Simulation summary

r2SCAN meta-GGA predicts that AlCr5Se8 in F-43m has an energy above hull (E_hull) of 0.0 meV atom⁻¹, an E_coh of 3.80 eV/atom and a crystallographic density Dx of 5.12 g/cm3.

r2SCAN meta-GGA predicts that CuAlGeSe4 in I-4 has an energy above hull (E_hull) of 0.0 meV atom⁻¹, an E_coh of 3.64 eV/atom and a crystallographic density Dx of 4.85 g/cm3. When CuAlGeSe4 (tetragonal) is measured, the density is 4.75 g/cm³ (experimental density).